Calculated properties

Q: What does PBE give for ZnSnSb2 in I-42d?
A: The volume of the conventional unit cell (Z = 4) is 523.6 Å³.

Q: What does PET-OMat-S (machine-learned potential) give for CuAu-ordered Ga₂AsSb in P-4m2, No. 115?
A: The volume of the conventional unit cell is 107.5 Å³ and the number of formula units Z is 1.

Task: estimate the r²SCAN result for Sc₃SbSe₂ in C2/c, No. 15.
Answer: cell volume 529.4 Å³ and number of atoms in the cell 24

Task: estimate the r²SCAN result for Sn₂Mg₅La in Immm, No. 71.
Answer: volume of the conventional unit cell (16 atoms) 412.0 Å³

Q: What does r²SCAN give for ordered ZnSe₀.₆Te₀.₄ in C2/m, No. 12?
A: The volume of the conventional unit cell is 422.1 Å³, the number of atoms in the cell is 20 and the volume per atom is 21.11 Å³.

Task: estimate the r²SCAN result for BiBO3 in Pnma.
Answer: unit cell volume (20 atoms) 248.8 Å³

Task: estimate the LDA result for copper antimony disulphide (CuSbS₂) in R3m, No. 160.
Answer: unit cell volume (hexagonal axes) 251.8 Å³ and number of formula units Z 3

Q: What does HSE06 give for Ta6Pd7 in R-3m?
A: The unit cell volume (hexagonal axes) is 632.5 Å³ and the number of formula units Z is 3.

Q: What does PET-OMat-S (machine-learned potential) give for TiHfWO₆ in P312, No. 149?
A: The cell volume (Z = 1) is 105.3 Å³.

Q: What does HSE06+D3(BJ) give for C4H5NO4Te in P-1 (remark: doubtful: it relaxed to a cell whose proportions differ from the given one's by over 8%)?
A: The unit cell volume (Z = 2) is 333.0 Å³ and the volume per atom is 11.10 Å³.

Q: What does LDA give for AgMnSc₂C in P4/mmm, No. 123 (remark: not the ground state; doubtful)?
A: The unit-cell volume (Z = 1) is 73.11 Å³.

Q: What does r²SCAN give for ordered Sc₀.₇₅In₀.₂₅N in Pm-3m, No. 221?
A: The unit cell volume (8 atoms) is 94.45 Å³.

Q: What does MACE-MPA-0 (machine-learned potential) give for LaLu3O6 in P3m1?
A: The unit cell volume (Z = 1) is 136.3 Å³.

Task: estimate the r²SCAN result for Ca6Mg3In in P21/m.
Answer: unit-cell volume (Z = 2) 650.0 Å³

Task: estimate the r2SCAN+U result for NiCaO₃ in Pnma, No. 62.
Answer: volume of the unit cell 205.8 Å³ and number of formula units Z 4

Task: estimate the LDA result for Cu₃Ga in Pm-3m, No. 221.
Answer: unit-cell volume 46.36 Å³ and number of atoms in the cell 4

Task: estimate the PET-OMat-S (machine-learned potential) result for Tl₂MgSe₄ in P-42m, No. 111.
Answer: unit cell volume 215.3 Å³, number of formula units Z 1 and volume per atom 30.76 Å³

Q: What does PBEsol give for HfSe₄ in P4/mcc, No. 124?
A: The volume of the conventional unit cell is 237.3 Å³ and the number of formula units Z is 2.

Q: What does PET-MAD-S 1.6 (machine-learned potential) give for AlGa₂As₃ in I-4m2, No. 119?
A: The cell volume is 274.3 Å³ and the number of atoms in the cell is 12.

Q: What does PBEsol+D3(BJ) give for GaK₂F₅ in P4/mmm, No. 123?
A: The unit cell volume (8 atoms) is 130.8 Å³.

Q: What does mBEEF give for Al₃Cu₂Ru in P-3m1, No. 164?
A: The volume of the conventional unit cell is 77.47 Å³, the number of formula units Z is 1 and the volume per atom is 12.91 Å³.

Q: What does PBEsol give for CuRu₈ in I4/mmm, No. 139?
A: The conventional cell volume is 237.9 Å³ and the number of formula units Z is 2.

Q: What does SCAN give for NbLaBa₂O₆ in P4/mmm, No. 123?
A: The unit-cell volume is 167.1 Å³, the number of formula units Z is 1 and the volume per atom is 16.71 Å³.

Q: What does r²SCAN give for YbNaAs₂O₇ in C2, No. 5?
A: The volume of the conventional unit cell is 309.1 Å³, the number of formula units Z is 2 and the volume per atom is 14.05 Å³.